Within PBE, rock salt thulium monosulfide is found to have a unit cell volume of 160.0 Å³ and a number of atoms in the cell of 8. Ir2GaSn (P-6m2) was studied in PBE, where its unit cell volume equals 73.20 Å³ and its number of atoms in the cell equals 4. Within r2SCAN, GaLaO6Pt (P312) is found to have a unit cell volume of 120.3 Å³ and a number of atoms in the cell of 9. Within r2SCAN+rVV10, AsHgInSe (R3m) is found to have a unit-cell volume (hexagonal axes, 12 atoms) of 342.5 Å³ and a volume per atom of 28.54 Å³. Fe3Co3Ni4 (P4mm) was studied in SevenNet-0 (machine-learned potential), where its unit cell volume (10 atoms) equals 109.4 Å³. La3Pd2Zn9 (Immm) was studied in r2SCAN, where its cell volume (Z = 2) equals 534.5 Å³ and its volume per atom equals 19.09 Å³. Within r2SCAN, HfZrNbN2 (R3m) is found to have a unit cell volume (hexagonal axes, 15 atoms) of 202.3 Å³ and a volume per atom of 13.49 Å³. ScIrSn (F-43m) was studied in MACE-MPA-0 (machine-learned potential), where its volume of the conventional unit cell (Z = 4) equals 257.7 Å³.